Task: estimate the PBEsol result for Ga₂AlPSb₂ (#44) (remark: doubtful: the gap is so narrow that the bands may be inverted).
Answer: hole conductivity effective mass (directional harmonic mean) 0.083 m_e

Q: What does vdW-DF-cx give for SnC₂O₄ (#15) (-1.5% biaxial strain in the (001) plane, other dimensions held) (remark: doubtful)?
A: The hole conductivity effective mass (directional harmonic mean) is 1.382 m_e.

Task: estimate the WC result for CsInS2 (R-3m) (remark: doubtful).
Answer: hole conductivity effective mass (directional harmonic mean) 0.685 m_e

Q: What does PBEsol give for Rb₂KCu₃As₂ (#166)?
A: The hole conductivity effective mass (directional harmonic mean) is 1.010 m_e, the Voigt–Reuss–Hill shear modulus is 8.88 GPa, the isotropic Young's modulus in the Voigt–Reuss–Hill (VRH) scheme is 23.86 GPa, the elastic constant C11 is 40.96 GPa and the elastic constant C12 is 13.07 GPa.

Task: estimate the r2SCAN result for LiYPdPb (F-43m).
Answer: hole conductivity effective mass (directional harmonic mean) 0.199 m_e

Task: estimate the LDA result for Mg₂Ge₂P₃As (#5).
Answer: hole conductivity effective mass (directional harmonic mean) 0.239 m_e

Task: estimate the optB88-vdW result for MgPbSe₂ (#164).
Answer: hole conductivity effective mass (directional harmonic mean) 0.252 m_e, Voigt–Reuss–Hill shear modulus 26.91 GPa, isotropic Young's modulus in the Voigt–Reuss–Hill (VRH) scheme 68.95 GPa, elastic constant C11 85.70 GPa and elastic constant C12 34.32 GPa

Q: What does r2SCAN+D3(BJ) give for rhombohedral KNbO₃ (#160) (remark: doubtful)?
A: The hole conductivity effective mass (directional harmonic mean) is 1.681 m_e.

Q: What does r2SCAN give for GaBP₂ (#160)?
A: The hole conductivity effective mass (directional harmonic mean) is 0.259 m_e.

Task: estimate the rVV10 result for ordered WS₁.₅Te₀.₅ (#6).
Answer: hole conductivity effective mass (directional harmonic mean) 0.881 m_e, Voigt–Reuss–Hill shear modulus 31.95 GPa, isotropic Young's modulus in the Voigt–Reuss–Hill (VRH) scheme 79.46 GPa and VRH Poisson's ratio 0.243

Q: What does PBEsol give for Y₂ScInN₄ (#69)?
A: The hole conductivity effective mass (directional harmonic mean) is 0.412 m_e and the total energy with respect to the Pmmm-ordered phase is -17.82 meV per atom.

Task: estimate the HSE06 result for Ca₂MnO₃ (#164) (remark: doubtful).
Answer: hole conductivity effective mass (directional harmonic mean) 1.234 m_e

Task: estimate the rev-vdW-DF2 result for TeAsBr (#11).
Answer: hole conductivity effective mass (directional harmonic mean) 0.787 m_e, Voigt–Reuss–Hill shear modulus 12.23 GPa, isotropic Young's modulus in the Voigt–Reuss–Hill (VRH) scheme 31.30 GPa, energy relative to the C2/m phase -6.22 meV per atom and VRH Poisson's ratio 0.279

Task: estimate the PBEsol result for zinc-blende BP.
Answer: hole conductivity effective mass (directional harmonic mean) 0.277 m_e

Task: estimate the GLLB-SC result for CsK₂InBr₄ (#139).
Answer: hole conductivity effective mass (directional harmonic mean) 0.577 m_e

Q: What does LDA give for CaMgCu₄Si₂Se₆Te₂ (#8)?
A: The hole conductivity effective mass (directional harmonic mean) is 0.513 m_e.